First-principles data

Formula & Symmetry & Theory & Remark & Result \\
\hline
C8H16N2O6Zn & #14 & r2SCAN+rVV10 & - & unit cell volume 516.8 Å³; number of atoms in the cell 66 \\
SnCo2CdO6 & #146 & DFT-PBEsol & - & unit cell volume (hexagonal axes, 30 atoms) 313.8 Å³ \\
SrSbO2Cl & #63 & rev-vdW-DF2 & - & unit cell volume (20 atoms) 375.6 Å³ \\
AlGaSr2Se5 & #36 & r2SCAN+rVV10 & - & unit cell volume (36 atoms) 902.5 Å³ \\
InTiCo2 & #225 & DFT-r2SCAN & - & unit cell volume (16 atoms) 224.6 Å³ \\
In4GaN5 & I4/m & DFT-HSE06 & - & unit cell volume 238.3 Å³; number of atoms in the cell 20 \\
Hf2P & #189 & DFT-PBEsol & - & unit cell volume 156.3 Å³; number of atoms in the cell 9 \\
HgZnCd4Te6 & #6 & DFT-r2SCAN & - & unit cell volume 409.3 Å³; number of atoms in the cell 12 \\
baddeleyite-type TiO2 & P21/c & DFT-PBEsol & - & unit cell volume (Z = 4) 114.7 Å³ \\
B2 GaCo & - & DFT-PBEsol & - & unit cell volume 22.84 Å³; number of atoms in the cell 2; volume per atom 11.42 Å³ \\
Y2CoNiSe6 & R-3 & HISS+SOC & - & unit cell volume (hexagonal axes) 606.0 Å³; number of formula units Z 3 \\
Sn2FeY & #2 & DFT-r2SCAN & - & unit cell volume 187.1 Å³; number of formula units Z 2; volume per atom 23.39 Å³ \\
trirutile Cr2TeO6 & - & DFT-PBEsol & doubtful & unit cell volume (Z = 2) 188.8 Å³ \\
ReHfS2Se2 & #187 & rev-vdW-DF2 & - & unit cell volume 126.8 Å³; number of formula units Z 1 \\
NiK2Te2 & #71 & r2SCAN+rVV10 & - & unit cell volume 305.2 Å³; number of formula units Z 2; volume per atom 30.52 Å³ \\
WHfN2 & #123 & PET-OMat-S (machine-learned potential) & - & unit cell volume (4 atoms) 43.80 Å³ \\
Pb2ZnF6 & R-3 & DFT-r2SCAN & - & unit cell volume (hexagonal axes) 450.4 Å³; number of formula units Z 3 \\
CuBa2Te3 & #174 & PET-OMAD-S (machine-learned potential) & - & unit cell volume 285.3 Å³; number of formula units Z 1; volume per atom 47.55 Å³ \\
Tl & P63/mmc & r2SCAN+D3 & - & unit cell volume (2 atoms) 58.62 Å³ \\
Cd3MgO4 & #221 & PBE+D3(BJ) & - & unit cell volume 100.9 Å³; number of formula units Z 1 \\
Cd3Zn2Se2Te3 & R3m & Stillinger-Weber (force field) & - & unit cell volume (hexagonal axes) 875.3 Å³; number of formula units Z 3; volume per atom 29.18 Å³ \\
yttrium sulfide (Y2S3) & #70 & DFT-r2SCAN & - & unit cell volume (Z = 16) 2086 Å³ \\
InGaPSb & P-4m2 & WC & - & unit cell volume (8 atoms) 215.3 Å³ \\
BiCdBaF & #129 & vdW-DF-C09 & - & unit cell volume 205.2 Å³; number of formula units Z 2 \\
HHgCl3 & #2 & DFT (LDA) & - & unit cell volume (Z = 2) 219.8 Å³; volume per atom 21.98 Å³ \\
ZrHf2Sr3O9 & #123 & DFT-r2SCAN & - & unit cell volume (Z = 1) 209.9 Å³ \\
trisodium oxybromide antiperovskite & - & PET-MAD-S 1.6 (machine-learned potential) & - & unit cell volume 93.48 Å³; number of atoms in the cell 5 \\
GeSi2O6 & C2/c & PET-OMAD-S (machine-learned potential) & - & unit cell volume 394.2 Å³; number of formula units Z 4 \\
IrMg8Ge2 & #12 & DFT-r2SCAN & - & unit cell volume 425.3 Å³; number of formula units Z 2 \\
PdCo6 & #139 & DFT-r2SCAN & - & unit cell volume 161.1 Å³; number of formula units Z 2 \\
NiRhY3 & #11 & DFT-PBEsol & - & unit cell volume 221.8 Å³; number of formula units Z 2 \\
CrVO4-type indium phosphate & #63 & DFT-r2SCAN & - & unit cell volume (Z = 4) 291.4 Å³ \\